Computed values

Q: What does HSE give for H in an interstitial position in orthorhombic ZnGaON [Pca2$_1$, no. 29]?
A: The transition level above valence band (+1/0) is 2.65 eV and the transition level below conduction band (+1/0) is 0.03 eV.

Task: estimate the HSE result for O substituting for N in tetragonal MgHfN$_2$ [I4$_1$/amd, no. 141].
Answer: transition level above valence band (+1/0) 1.78 eV and transition level below conduction band (+1/0) 0.00 eV

Q: What does HSE give for antisite Al on the Cu sublattice in tetragonal CuAlGeS$_4$ [I-4, no. 82] (remark: further charges may be stable)?
A: The transition level above valence band (+2/0) is 1.89 eV, the transition level below conduction band (+2/0) is 1.08 eV, the transition level above valence band (0/-1) is 2.42 eV, the transition level below conduction band (0/-1) is 0.55 eV, the transition level above valence band (-1/-2) is 2.76 eV and the transition level below conduction band (-1/-2) is 0.21 eV.

Q: What does r2SCAN with HSE06 band edges give for P substituting for Si in chalcopyrite cadmium silicon diarsenide (remark: further charges may be stable)?
A: The transition level above valence band (+1/-1) is 1.18 eV and the transition level below conduction band (+1/-1) is 0.25 eV.

Task: estimate the DD-RSH-CAM result for Hf substituting for Mg in rock-salt magnesia.
Answer: transition level above valence band (+2/+1) 6.92 eV, transition level below conduction band (+2/+1) 1.65 eV, transition level above valence band (+1/0) 7.82 eV and transition level below conduction band (+1/0) 0.75 eV

Q: What does r2SCAN with HSE06 band edges give for Li substituting for Sr in monoclinic Sr$_2$GaGeN [P2$_1$/m, no. 11] (site 2e at 0.2 0.25 0.97)?
A: The transition level above valence band (0/-1) is 0.01 eV and the transition level below conduction band (0/-1) is 0.49 eV.

Q: What does r2SCAN with HSE06 band edges give for S substituting for O in rutile hafnium dioxide [P4$_2$/mnm, no. 136] (remark: further charges may be stable)?
A: The transition level above valence band (+4/+2) is 1.40 eV, the transition level below conduction band (+4/+2) is 4.24 eV, the transition level above valence band (+2/0) is 1.41 eV and the transition level below conduction band (+2/0) is 4.23 eV.

Q: What does r2SCAN with HSE06 band edges give for F substituting for S in orthorhombic Hg$_2$ZnS$_3$ [Cmc2$_1$, no. 36] (site 4a at 0 0.36 0.85)?
A: The transition level above valence band (+1/0) is 1.25 eV and the transition level below conduction band (+1/0) is 0.01 eV.

Task: estimate the DD-RSH-CAM result for Na substituting for Si in 3C-carborundum (remark: further charges may be stable).
Answer: transition level above valence band (0/-1) 1.91 eV, transition level below conduction band (0/-1) 0.54 eV, transition level above valence band (-1/-2) 2.19 eV and transition level below conduction band (-1/-2) 0.26 eV

Q: What does HSE give for Mn substituting for Ca in rhombohedral Ba$_2$CaC$_6$O$_6$N$_6$ [R-3, no. 148]?
A: The transition level above valence band (+2/+1) is 0.34 eV, the transition level below conduction band (+2/+1) is 5.69 eV, the transition level above valence band (+1/0) is 1.31 eV and the transition level below conduction band (+1/0) is 4.72 eV.

Task: estimate the HSE result for N on Se's site in YSbSe3 [P21/m] (site 2e at 0.1 0.25 0.66).
Answer: transition level above valence band (0/-1) 0.04 eV and transition level below conduction band (0/-1) 1.30 eV

Q: What does r2SCAN with HSE06 band edges give for Pm substituting for Y in cubic Y$_3$ScO$_6$ [Ia-3, no. 206] (remark: 4f levels left out)?
A: The transition level above valence band (0/-1) is 5.04 eV, the transition level below conduction band (0/-1) is 0.33 eV, the transition level above valence band (-1/-2) is 5.21 eV and the transition level below conduction band (-1/-2) is 0.15 eV.

Q: What does r2SCAN with HSE06 band edges give for C substituting for N in spinel tin(IV) nitride [Fd-3m, no. 227]?
A: The transition level above valence band (0/-1) is 1.26 eV and the transition level below conduction band (0/-1) is 0.38 eV.

Task: estimate the r2SCAN+rVV10 with HSE06 band edges result for F substituting for Br in tetragonal zinc dibromide (ZnBr$_2$) [I4$_1$/acd, no. 142] (site 16d at 0 0.25 0.0).
Answer: transition level above valence band (0/-2) 4.28 eV and transition level below conduction band (0/-2) 0.24 eV

Task: estimate the HSE result for a vacancy on the Si sublattice in cubic Li$_2$MgSi [P-43m, no. 215] (remark: further charges may be stable).
Answer: transition level above valence band (+2/+1) 0.42 eV, transition level below conduction band (+2/+1) 0.07 eV, transition level above valence band (+1/0) 0.48 eV and transition level below conduction band (+1/0) 0.02 eV

Q: What does r²SCAN give for a pair made of antisite O on the N sublattice and a vacancy on the N sublattice in orthorhombic disilicon dinitride oxide (Si$_2$N$_2$O) [Cmc2$_1$, no. 36] (remark: O_N–v_N(-4) may not be converged; at or just beyond a band edge in HSE06)?
A: The transition level above valence band (-2/-4) is 6.06 eV.